We ran r2SCAN on Sc2TiC3 in P-3m1 (spin-orbit: if heavy) and found that its logarithmic average phonon frequency ω_log is 42.6 meV, its r2SCAN London penetration depth λ_L in the clean limit, including any SOC correction is 43 nm, its clean-limit coherence length (r2SCAN, with any SOC correction) is 132 nm, its r2SCAN Fermi-surface spread of the superconducting gap Δ_k, including any spin-orbit correction is 73 % and its λ⟨ω²⟩ (r2SCAN, with any SOC correction) is 1181 meV².
When Nb4As3N in P63/mmc (spin-orbit: if heavy) is calculated with r2SCAN, the logarithmic average phonon frequency ω_log is 17.8 meV, the r2SCAN London penetration depth λ_L in the clean limit, including any SOC correction is 88 nm, the clean-limit coherence length (r2SCAN, with any SOC correction) is 398 nm, the r2SCAN Fermi-surface spread of the superconducting gap Δ_k, including any spin-orbit correction is 104 % and the λ⟨ω²⟩ (r2SCAN, with any SOC correction) is 293 meV².
We ran r2SCAN on Y3ON in C2/m (spin-orbit: if heavy) and found that its logarithmic average phonon frequency ω_log is 24.7 meV, its r2SCAN London penetration depth λ_L in the clean limit, including any SOC correction is 74 nm, its clean-limit coherence length (r2SCAN, with any SOC correction) is 1201 nm and its λ⟨ω²⟩ (r2SCAN, with any SOC correction) is 356 meV².